{"compound": "orthorhombic Cs₂SnTe₄", "space_group": "Pnma", "method": "r2SCAN + SOC", "spin-orbit-induced spin splitting in the valence band [meV]": 0.00, "VB spin-splitting coefficient α [eV Å]": 0.00, "spin splitting of the conduction band [meV]": 0.00, "k-linear conduction-band spin-splitting coefficient [eV Å]": 0.00}
{"compound": "orthorhombic Sc₂(TeO₃)₃ (scandium tellurite)", "space_group": "Pnma", "method": "r2SCAN + SOC", "spin-orbit-induced spin splitting in the valence band [meV]": 0.00, "VB spin-splitting coefficient α [eV Å]": 0.00, "spin splitting of the conduction band [meV]": 0.00, "k-linear conduction-band spin-splitting coefficient [eV Å]": 0.00}
{"compound": "Cd2VO3(PO4)", "space_group": "Cm", "method": "r2SCAN + SOC", "spin-orbit-induced spin splitting in the valence band [meV]": 0.00, "spin splitting of the conduction band [meV]": 1}
{"compound": "C20H17NO2", "space_group": "P1", "method": "r2SCAN + SOC", "spin-orbit-induced spin splitting in the valence band [meV]": 0.00, "spin splitting of the conduction band [meV]": 0.00}